Computed values

crystal  symmetry  functional  cell volume [Å³]  number of atoms in the cell
ScNiAs  Pnma  r2SCAN+rVV10  180.1  12